Computed values

ScTiFeSi₂ [C2/m]; r²SCAN; magnetic moment per formula unit 0.00 μB